Simulation summary

gold(I) chloride [I4₁/amd], S-for-Cl substitution; r2SCAN+rVV10 with HSE06 band edges; zero-phonon line for electron capture in charge state 0: 1.08 eV; dFC (electron capture, initial charge state 0): 0.12 eV; average phonon energy ⟨ħω⟩ for electron trapping at a defect of charge 0: 17 meV; lower bound on the Huang–Rhys factor S for electron capture in charge state 0: 6.8; classical ΔEb for nonradiative electron capture at charge 0: 1.99 eV; luminescence peak if a centre of charge 0 captures an electron radiatively: 0.96 eV
Sn₂S₃Se [Ima2], (001)-plane biaxial strain: -2%; PET-MAD-S 1.6 (machine-learned potential); volume per atom: 23.7 Å³ per atom
Bi₂ReO₆ (bismuth rhenium oxide) [Aea2]; r²SCAN; magnetic moment per atom: 0.06 μB/atom
a-(PbO)₀.₂₂₈(Bi₂O₃)₀.₀₅₈(Al₂O₃)₀.₁₃(SiO₂)₀.₅₈₅; r2SCAN+rVV10 (remark: a learned potential made the glass); material density: 4.47 g/cm^3
ScRhSb (scandium rhodium antimonide) [F4̄3m]; r²SCAN; σ_abs/V for a small spherical nanoparticle in water at λ = 400–700 nm: 7.3 μm²/μm³; σ_abs/V for a small spherical nanoparticle in water at λ = 700–1350 nm: 14 μm²/μm³
SbSiSe₃ [R3̄], electrons in the conduction band; HSE06 + spin-orbit coupling; Seebeck coefficient S at T = 900 K and doping concentration 1e+18 cm⁻³: -504 μV K⁻¹; Seebeck coefficient S at T = 900 K and doping concentration 1e+19 cm⁻³: -336 μV K⁻¹; Seebeck coefficient S at T = 900 K and doping concentration 1e+20 cm⁻³: -202 μV K⁻¹; Seebeck coefficient S at T = 900 K and doping concentration 1e+21 cm⁻³: -106 μV K⁻¹
Sc₂CoAgC (scandium cobalt silver carbide) [P4/mmm]; r²SCAN; shear modulus G: 70.4 GPa; elastic modulus (E): 178 GPa; Poisson coefficient: 0.26; D_calc: 5.80 g/cm^3; incompressibility K: 123 GPa; universal anisotropic index: 0.82
AgC2S2O6F6 [P-1], (010) surface, ending in O over F, from the bulk band edges; r2SCAN+rVV10; surface electron affinity: 7.40 eV
ScZr₂N₃ (scandium zirconium nitride) [Immm]; HSE06; computed band gap: 0.00 eV
Mg-Pt-Zn compound Mg₄Pt₅Zn [P4/mmm]; r²SCAN (remark: metallic, and in good metals electrons carry most of the heat); B/G: 2.13; vl: 4.39 km/s; speed of sound (transverse waves): 2.36 km/s; average sound velocity: 2.63 km/s; Debye temperature θD: 316 K; minimum lattice thermal conductivity: 0.83 W/(m·K)
Rb2RuO4 [Pnma], (010) surface, ending in O over Rb2RuO2; r²SCAN; sphere-integrated magnetic moment of the topmost ruthenium atoms: 0.78 Bohr magnetons
AsS5F [P1]; r2SCAN+rVV10; pressure derivative of the band gap: -117 meV/GPa; computed volume deformation potential of the band gap aV: 1.79 eV; computed direct band gap deformation potential ∂Eg,dir/∂ln V: 0.72 eV; incompressibility K: 15.3 GPa
V-Ga-Ir compound V₆GaIr [Pm3̄], periodic 1/1 multilayer; LDA; DOS within ~0.4 eV of EF: 0.983 states/eV per atom
triclinic magnesium pyroborate; HSE06; computed direct gap Eg^dir: 7.30 eV
wurtzite indium arsenide [P6₃mc], +0.8% strain applied along the [0001] axis; rev-vdW-DF2; total energy per atom referenced to zero strain: 0.509 meV/atom; applied uniaxial stress (σ > 0 for tension): 0.687 GPa
Ti₃Sb₂(PO₄)₆ [R3]; r²SCAN; E_above_hull: 70 meV/atom; cohesive energy: 5.53 eV/atom; D_calc: 3.42 g/cm^3; ΔEf with SOC: -2.448 eV/atom
Sm2Bi2Ti3O12 [I4/mmm]; r²SCAN; n(Ti 3d) per atom summed over filled states: 2.0; band center ε_3d − E_VBM of occupied Ti states: -3.41 eV; n(O 2p) per atom summed over filled states: 4.9; band center ε_2p − E_VBM of occupied O states: -2.49 eV
Ba₂Au₄GaSi₃ (barium gold gallium silicide) [P4̄m2]; r²SCAN; n(Ga 4p) per atom summed over filled states: 2.4; EF-referenced center of mass of the occupied Ga 4p partial DOS: -3.26 eV; n(Si 3p) per atom summed over filled states: 3.2; EF-referenced center of mass of the occupied Si 3p partial DOS: -3.06 eV
Er5Au2Sb [I4/mcm]; r²SCAN; Fermi-level density of states: 0.75 per eV per atom
TiGeSi [C2/c], dilute C-for-Si substitution; r²SCAN; dissolution energy at saturation: 3.89 eV
C₁₆H₁₀Cl₄O₆Zn [P1̄]; r2SCAN+rVV10; B/G: 2.48; vl: 3.49 km/s; speed of sound (transverse waves): 1.79 km/s; average sound velocity: 2.00 km/s; Debye temperature θD: 263 K; minimum lattice thermal conductivity: 0.76 W/(m·K)
CdHg₂Zn₂S₅ (cadmium mercury zinc sulfide) [R3m]; PBEsol (remark: doubtful: the gap is so narrow that the bands may be inverted); electron effective mass: 0.06 mₑ
Ru4NbC3N2 [R-3m], on the lattice of Ti4NbC3N2; r²SCAN; computed band gap: 0.00 eV
neodymium hydroxysulfate [P2₁/c], O vacancy, atomic position 4e: 0.3, 0.67, 0.44; r2SCAN with HSE06 band edges; ZPL (h⁺ capture at q = -1): 6.66 eV; E_rel (h⁺ capture at q = -1): 1.15 eV; average phonon energy ⟨ħω⟩ for hole trapping at a defect of charge -1: 58 meV; lower bound on the HR factor for hole capture at charge -1: 19.8; classical hole capture barrier (q = -1): 6.62 eV; emission maximum assuming radiative hole capture by a center of charge -1: 5.51 eV
CsNd2Ag3Te5 [Cmcm]; r2SCAN+rVV10; band center ε_5s − E_VBM of occupied Te states: -10.98 eV; n(Te 5p) per atom summed over filled states: 4.7; band center ε_5p − E_VBM of occupied Te states: -2.36 eV
Cs₃Rb₃AlF₈ (cesium rubidium aluminum fluoride) [R3̄m]; r²SCAN; plasma energy: 0.81 eV; rms Fermi velocity ⟨v_F²⟩^(1/2): 2.28 ×10⁵ m/s; λ × ρ0: 189 ×10⁻¹⁶ Ω m²; minimum plasma frequency: 0.67 eV; largest principal plasma frequency: 0.87 eV; resistivity × MFP along the best axis: 161 ×10⁻¹⁶ Ω m²
BaCaVF₆ (barium calcium vanadium fluoride) [P3̄1c]; r2SCAN+U; absolute value of the nuclear quadrupole coupling constant of calcium: 1.86 MHz; highest Ca NQR frequency: 0.398 MHz; main component Vzz of the EFG tensor at V: 0.197 ×10²¹ V/m²; ηQ(V): 0.00; absolute value of the nuclear quadrupole coupling constant of vanadium: 0.248 MHz; highest V NQR frequency: 0.053 MHz
Rh₂Si (rhodium silicide) [Pnma]; r2SCAN+rVV10, for the best-conducting or the mean polarisation (remark: above a zero of ε1 at 1.08 eV that is too damped to count); energy ħω_pl of the lowest plasma resonance (highest-conductivity or mean polarisation): 23.61 eV
CdZnTe₂(100) [zincblende (110)] covered by zirconium silicon selenide (001); r2SCAN+rVV10; closest atomic contact across the interface: 3.66 angstrom; dipole potential step across the interface: 0.06 eV
Ta-W compound TaW₃ [Immm], (001)-plane biaxial strain: +2%; EAM (force field); total energy per atom referenced to zero strain: 18.53 meV/atom; avg. in-plane stress (+ = tension): 8.733 GPa
Ti-Cu compound TiCu₃ [Pmmn], -0.5% strain applied along the [100] axis; r²SCAN; lowest q = 0 optical phonon frequency ν_opt (minus sign if imaginary): 116.8 cm^-1
CaNb₂O₄ (calcium niobium oxide) [Pbcm], neutral O vacancy, 4d position, fractional coordinates 0.49, 0.64, 0.25, O-rich chemical potential; r²SCAN; E_form: 5.96 eV